trigonal lithium hexafluorohafnate (P-31m), under an applied pressure of 3 GPa
functional: GGA-PBEsol
minimum optical phonon frequency ω_min at the Γ point (imaginary modes negative): 147.1 cm-1
one-third of the trace of the high-frequency dielectric tensor: 2.369
orientationally averaged refractive index in the long-wavelength limit: 1.539
birefringence (n_e − n_o): 0.006